Compound, Symmetry, System, Functional, Result
pyroxene-type BiGaO3, -, inner-shell 1s electrons of O atoms, DFT-HSE06, binding energy from the valence band top 527.37 eV
Cr1 F3, "R-3c, no. 167", inner-shell 1s electrons of F atoms, r²SCAN+U, binding energy from the valence band top 682.93 eV
ZnGa2O4 spinel, -, "inner-shell 2p electrons of Ga atoms, reference: gallium, in space group 64", DFT-r2SCAN, binding energy from the valence band top 1115.10 eV; binding energy shift -1.30 eV; initial state part of the shift -3.47 eV; screening part of the shift 2.18 eV
BaCaSn, Pnma, "Ba 3d core level, reference: barium, in space group 229", DFT-r2SCAN, binding energy from the valence band top 780.16 eV; binding energy shift -0.34 eV; initial state part of the shift -0.85 eV; screening part of the shift 0.52 eV